{"formula": "Au2HgSnTeSe3", "sg": "Cm", "xc": "r²SCAN", "mean distance between the gold site and the 4 closest atoms [Å]": 2.754}